Simulation summary

With r2SCAN, we obtain for the Hf-Zr compound HfZr (P-6m2, hexagonal) a formation energy from the elements of -0.01 eV per atom.
Calculations on the scandium platinum gallium germanide Sc3PtGa3Ge2 (P-62m, hexagonal) with r2SCAN yield a formation energy from the elements of -0.84 eV per atom.
Calculations on the ruthenium beryllium germanide RuBeGe (P4/nmm, tetragonal) with r2SCAN yield a formation energy from the elements of -0.17 eV per atom.
Calculations on the Sc-In compound ScIn (P4/mmm, tetragonal) with r2SCAN yield a formation energy from the elements of -0.56 eV per atom.
Calculations on the titanium niobium arsenide TiNbAs2 (P-3m1, trigonal) with r2SCAN yield a formation energy from the elements of -0.84 eV per atom.
With r2SCAN, we obtain for the lanthanum manganese carbide LaMn2C3 (Cmcm, orthorhombic) a formation energy from the elements of -0.09 eV per atom.
Calculations on the iron titanium oxide Fe3Ti2O8 (Cmc21, orthorhombic) with r2SCAN+U yield a formation energy from the elements of -2.32 eV per atom.
With r2SCAN, we obtain for the Hf-Co-Ru compound Hf4Co3Ru (I4/mmm, tetragonal) a formation energy from the elements of -0.50 eV per atom.